Simulation summary

AgAu$_{4}$Zn$_{2}$Si (silver gold zinc silicide) [R$\bar{3}$m, No. 166]; r2SCAN; atomic volume 16.9 Å3/atom